Simulation summary

Calculations on tetragonal Sr5BiNi2O10 in No. 139 with r2SCAN+U yield a states at Fermi level with spin-orbit coupling of 0.15 per eV per atom.